Computed values

- InLa₃Mg₃Pd₂ [P6̄2m, #189]: r2SCAN bulk elastic modulus 57 GPa
- Cu₄Sc₅Zn [P4/mmm, #123]: r2SCAN mean Bader effective charge Q_B of Sc 1.49 e, mean Bader effective charge Q_B of Cu -1.51 e, mean Bader effective charge Q_B of Zn -1.38 e
- BiTeTl₃ [P2₁/m, #11]: r2SCAN+rVV10 Bi 6p-band center vs. E_F (occupied states) -2.71 eV, Te 5s orbital occupancy per atom 1.7, Te 5s-band center vs. E_F (occupied states) -11.37 eV, Te 5p orbital occupancy per atom 4.3, Te 5p-band center vs. E_F (occupied states) -2.72 eV
- Cs₃NpS₈Sm₃ [R3̄m, #166]: r2SCAN+rVV10 distance between the nearest neptunium and sulfur atoms 2.72 Å, distance between the nearest samarium and sulfur atoms 2.80 Å, distance between the nearest cesium and sulfur atoms 3.49 Å
- Zn2SnO4 [Cmmm], at 300 K: r2SCAN κ_L ∥ a (within one 100 nm grain) 8.0 W m⁻¹ K⁻¹, intragrain lattice thermal conductivity along b for a grain size of 100 nm 5.5 W m⁻¹ K⁻¹, grain-interior phonon thermal conductivity parallel to c at 100 nm grain size 11 W m⁻¹ K⁻¹
- Pb2CGe [P63mc]: N12 wavenumber of the lowest-lying optical phonon at the Brillouin zone centre (negative if imaginary) 23.66 cm-1
- Ge₂O₇Rb₂Sn₂ [P3̄m1, #164]: r2SCAN formation energy relative to the convex hull 0.0 meV per atom, cohesive energy 4.56 eV atom⁻¹, density 4.73 g/cm³, DFT+SOC formation energy -1.816 eV atom⁻¹
- AgCa₂Pt₄Sn₃ [P4̄m2, #115]: r2SCAN ε_2 at 0.5 eV excluding the intraband (Drude) term 72, ε_2 at 0.75 eV excluding the intraband (Drude) term 39, ε_2 at 1 eV excluding the intraband (Drude) term 23, ε_2 at 1.25 eV excluding the intraband (Drude) term 25, ε_2 at 1.5 eV excluding the intraband (Drude) term 21, ε_2 at 2 eV excluding the intraband (Drude) term 12
- C₄H₁₄Cl₂N₂OV [C2/c, #15]: r2SCAN+rVV10 valence band edge splitting ΔE_v between spin channels 1.88 eV, energy of the other spin channel's band edge above the conduction band minimum 0.47 eV
- Cl₃MnRb [P4/mbm, #127], parallel spins: PBEsol unit-cell parameter a 7.054 Å, c-axis lattice parameter 4.988 Å, density 3.302 g/cm³, average nearest-neighbor distance 2.696 Å; vs experimental value: Cl3MnRb (hexagonal, P63/mmc): density 3.11 g/cm³ (single crystal)
- FrLiCdS2 [I-4m2]: r2SCAN+rVV10 volume per atom 26 Å^3/atom
- Nb(110)/Nb₂C(0001) interface: r2SCAN+rVV10 work of interfacial separation per unit area 5.07 J/m2, metal–substrate work of adhesion W_a (not exceeding 2σ_metal) 4.96 J/m2, wetting angle θ 0 °, vertical distance across the interface 2.45 Å
- TaWMo2Se8 [Cm], Sb substituting for Mo (site 1 of 2), 1 in 4: r2SCAN+D3(BJ) density of states N(E) averaged over approximately E_F ± 0.4 eV 0.382 states/eV per atom
- InRhRuTi [F4̄3m, #216]: PET-OMat-S (machine-learned potential) (remark: without LO-TO splitting) highest-frequency Γ mode without LO–TO splitting 203 cm-1
- CdGaSSb [R3m, #160], Ga monovacancy: r2SCAN+rVV10 with HSE06 band edges (remark: further charges may be stable) number of unpaired electrons in the -1 charge state 0.00, number of unpaired electrons in the -2 charge state 1
- Mg2TiO4 [Pbam]: r2SCAN b-axis hole effective mass 0.58 mₑ, hole effective mass along the c axis 1.9 mₑ, a-axis hole effective mass 2.1 mₑ
- K3LaP2S8 [P21/c]: r2SCAN+rVV10 formation energy relative to the convex hull 0.0 meV per atom, cohesive energy 4.05 eV atom⁻¹, density 2.62 g/cm³
- Pd₂Sn₂Sr [C2/m, #12]: GAM calculated energy gap 0.0 eV
- GeP₂Sr [I4̄2d, #122]: GLLB-SC effective mass of electrons 0.42 mₑ
- B₂MnW₂ (100) surface [P4/mbm, #127], B-terminated, with W beneath: r2SCAN WF 4.7 eV
- Al₄CdSSb₄ [R3m, #160], Sb monovacancy, 3a (0, 0, 0.95), allowed μ_i giving the lowest defect ΔH_f: r2SCAN+rVV10 with HSE06 band edges (remark: further charges may be stable) E_f(q = +3, E_F = E_VBM) 2.88 eV, E_f(q = +2, E_F = E_VBM) 3.01 eV, E_f(q = +1, E_F = E_VBM) 2.68 eV, E_f(q = 0, E_F = E_VBM) 3.34 eV, E_f(q = -1, E_F = E_VBM) 3.79 eV, E_f(q = -2, E_F = E_VBM) 5.34 eV
- CuAuI2 [Pm]: HSE06 calculated energy gap 1.1 eV
- Cs₂GdTe₄Y [P3̄m1, #164]: r2SCAN+rVV10 volume per atom 39 Å^3/atom
- SrCo2O3 [Cmmm]: HSE06 (remark: doubtful: the cell isn't fully relaxed) volume per atom 13 Å^3/atom